Crystal, Symmetry, Functional, Unit-cell volume [Å³], Number of atoms in the cell
monoclinic Li3NaH8N4, "C2, No. 5", r2SCAN, 285.3, 32